Fe13Ni3 (No. 123); PET-OMat-S (machine-learned potential); unit-cell volume (Z = 1) 184.8 Å³; volume per atom 11.55 Å³
V6PdSb (No. 200); DFT-PBEsol; volume of the conventional unit cell (8 atoms) 112.0 Å³
InGaZnO4 (IGZO) (No. 160); PBEsol+D3(BJ); unit cell volume (hexagonal axes) 241.3 Å³; number of atoms in the cell 21
BaPbAsI (Pmm2); DFT-PBE; cell volume V (Z = 1) 205.9 Å³
HfS2 (hafnium disulfide) (No. 166); rVV10; cell volume (hexagonal axes, 9 atoms) 222.0 Å³
Cu3HgC (No. 221); DFT-r2SCAN; unit cell volume (5 atoms) 63.00 Å³
HfTa3C4 (Pm-3m); RPBE; conventional cell volume 93.53 Å³; number of formula units Z 1
Nb5Tc3O23 (No. 146); DFT-r2SCAN; unit cell volume (hexagonal axes) 1396 Å³; number of formula units Z 3
Th2Tc2FeCoSi4 (No. 72); DFT-r2SCAN; volume of the unit cell (40 atoms) 674.0 Å³; volume per atom 16.85 Å³
CoAu4Ni2Cu (No. 99); optPBE-vdW; cell volume 118.4 Å³; number of formula units Z 1
PaPd6Cu (No. 123); DFT-r2SCAN; unit-cell volume (8 atoms) 126.5 Å³
InGa6P4Sb3 (No. 8); SevenNet-l3i5 (machine-learned potential); cell volume (28 atoms) 701.1 Å³
Ba2Ca2Bi2O (No. 139); r2SCAN+rVV10; cell volume 433.9 Å³; number of formula units Z 2; volume per atom 30.99 Å³
GeSe (germanium selenide) (No. 194); DFT-HSE06; unit cell volume 90.17 Å³; number of formula units Z 2
Mg2CdSnSe4 (No. 69); DFT-r2SCAN; unit cell volume (64 atoms) 1470 Å³; volume per atom 22.97 Å³
C16H19ClFN (No. 2); r2SCAN+rVV10; conventional cell volume 699.2 Å³; number of atoms in the cell 76